DFT results

According to DFT (PBEsol), PbHfN2 (space group P4/nmm) has a unit cell volume (8 atoms) of 126.1 Å³.